{"compound": "Fm3̄m NbC (100)/Pnma SrCaSi (100)", "method": "r2SCAN+rVV10", "smallest cross-interface atomic separation [Å]": 2.70, "interface dipole potential [eV]": 1.44}
{"compound": "Pnnm CuSe₂ (010)/R3̄m KLaO₂ (101̄4)", "method": "r2SCAN+rVV10", "smallest cross-interface atomic separation [Å]": 1.92, "interface dipole potential [eV]": 2.20}
{"compound": "Pm3̄m RuAl (110)/F4̄3m AlAs (110)", "method": "r2SCAN+rVV10", "smallest cross-interface atomic separation [Å]": 2.37, "interface dipole potential [eV]": 0.290}
{"compound": "Fm-3m Pd(110) on Pnma YScO3(100)", "method": "r2SCAN+rVV10", "smallest cross-interface atomic separation [Å]": 2.03, "interface dipole potential [eV]": 0.842}